Calculated properties

* In3PAs2 (P-3m1), (10-10) surface, 6.8 Å film: PBEsol (remark: doubtful) DOS near E_F (about ±0.2 eV) 0.323 states/eV per atom
* CaYAgTe₃ (Cmcm): PBEsol (remark: doubtful) average ε_∞ 10.66, orientationally averaged refractive index in the long-wavelength limit 3.265
* Ta₂NbSi (Ama2), (010) plane strained biaxially by -1%: r2SCAN mean atomic volume 16.4 Å³ per atom
* Hf₃GeN (Cmcm): r2SCAN shear modulus 102 GPa, Young's modulus 259 GPa, Poisson's ratio (μ) 0.26, volumetric mass density 12.8 g cm⁻³, B 180 GPa, universal anisotropic index 0.49
* ZrTe₂At₂ (P-1): r²SCAN+rVV10 average atomic basin volume of zirconium from Bader analysis 15.3 Å3, average atomic basin volume of tellurium from Bader analysis 38.7 Å3, average atomic basin volume of astatine from Bader analysis 46.5 Å3
* AuGaHfO₃ (C2/c): r2SCAN calculated smallest direct band-gap energy E_g,dir 0.46 eV
* divanadium pentoxide (C2/m): r²SCAN+rVV10 ΔH_f -2.49 eV atom⁻¹; vs experiment: V2O5 (Pmmn): formation enthalpy = -1600 kJ/mol (298 K)
* Cs2SrCdSb2 (Pmc21): r²SCAN+rVV10 n-type DOS effective mass 0.32 m_e, N_c at 300 K 4.5e+18 cm⁻³, splitting between the lowest and second-lowest conduction bands 0.70 eV, m_h* 0.52 m_e, m_h* (DOS) 0.65 m_e, valence band effective density of states N_v at 300 K 1.3e+19 cm⁻³
* CoSi (Pnma), -1.2% biaxial strain in the (001) plane: r2SCAN calculated band gap E_g 0.00 eV
* RhIr₂Pd (R-3m): r2SCAN (remark: metallic, and in good metals electrons carry most of the heat) B/G ratio 1.97, v_l 5.40 km s⁻¹, transverse sound velocity 2.97 km s⁻¹, mean sound velocity v_m 3.31 km s⁻¹, Debye temp. 407 K, κ_L,min 1.1 W/m·K
* AuSe₂ (Pma2): r2SCAN orbital-resolved DOS at E_F for Au 5d (eV⁻¹ per Au atom) 0.027, orbital-resolved DOS at E_F for Se 4p (eV⁻¹ per Se atom) 0.043
* MgHf₂ZrN₄ (Imma): r2SCAN Im ε_inter at ħω = 3 eV 0.73, Im ε_inter at ħω = 5 eV 3.5